Simulation summary

formula & space group & case & functional & remark & result \\
\hline
Ba3Y2MoO9 & Immm & - & r2SCAN & - & energy above hull 22 meV/atom; cohesive energy 6.21 eV/atom; density 5.92 g/cm³ \\
1T-platinum ditelluride & - & uniaxial [11-20] strain of +1%, laterally clamped & LDA & without LO-TO splitting & highest zone-center phonon frequency 170 cm⁻¹ \\
YAlSe3 & No. 40 & - & r2SCAN & - & refractive indices for light polarised (along a) 2.378; refractive indices for light polarised (along b) 2.094; refractive indices for light polarised (along c) 2.378 \\
C18H14O & No. 2 & - & r2SCAN + SOC & - & valence spin splitting 0.00 meV; valence spin splitting coefficient α 0.00 eV Å; conduction spin splitting 0.00 meV; conduction spin splitting coefficient α 0.00 eV Å \\
Na2SrUF8 & I-4m2 & - & r2SCAN+U & - & volume 14.5 Å³ per atom \\
zinc-blende ZnS & No. 216 & H replacing S & DD-RSH-CAM & - & transition level above valence band (+1/-1) 3.06 eV; transition level below conduction band (+1/-1) 1.02 eV \\
BaHf4N6 & Cmcm & - & r2SCAN shifted to the HSE06 gap & - & theoretical onset above band gap 0.18 eV; onset of direct absorption at 10 per μm 2.60 eV; direct absorption at 589 nm 2.2 per μm; efficiency of an ideal solar cell 0.5 μm thick by direct absorption 26.1 % \\
hexagonal ZnO(10-10) grown on hexagonal BeO(0001)A & - & - & r2SCAN+rVV10 with HSE06 band edges & - & valence offset (film less substrate) 0.932 eV; conduction offset (film less substrate) -6.14 eV \\
PtSc6Se5 & No. 12 & - & r2SCAN & - & elastic constant (C44) 58.6 GPa; elastic constant (C55) 57.1 GPa; elastic constant (C66) 49.5 GPa; elastic constant (C15) -13.5 GPa; elastic constant (C25) 11.4 GPa; elastic constant (C35) -2.2 GPa \\
Mo0.5W0.5S2 on WTe2 & - & - & HSE06 with r2SCAN's spin-orbit shift & - & theoretical lower sheet's gap 1.14 eV; theoretical upper sheet's gap 2.05 eV \\
Cd2GaPN4 & No. 31 & using the Cd2InPN4 cell parameters & PET-OMat-S (machine-learned potential) & - & lowest optical phonon at the zone centre (negative if imaginary) 73.66 cm⁻¹ \\
AgCuGeSe3 & No. 9 & p-type conduction & r2SCAN + SOC & The undoped crystal's own electrons and holes change the coefficient by 10 μV/K or more up to 10¹⁹ per cm³ at 300 K, up to 10²⁰ at 600 K and up to 10²⁰ at 900 K, and the second set's often at heavier doping and lower temperature too. Those values, of which some even have their sign reversed, hang on the gap, and on giving electrons and holes the same relaxation time. r2SCAN usually makes a gap too narrow. HSE06 gives these bands a gap of 0.41 eV & Seebeck coefficient at 300 K (doping 1e+18 per cm³) -15 μV/K; Seebeck coefficient at 300 K (doping 1e+19 per cm³) 243 μV/K; Seebeck coefficient at 300 K (doping 1e+20 per cm³) 163 μV/K; Seebeck coefficient at 300 K (doping 1e+21 per cm³) 56 μV/K \\